compound; symmetry; functional; electron effective mass [electron masses]
K2MnF2Cl4; I4/mmm; WC; 1.06